First-principles data

| Compound | Symmetry | Functional | net magnetization [μB/atom] |
|---|---|---|---|
| Li₂OsTaO₆ | Pc | r2SCAN | 0.0 |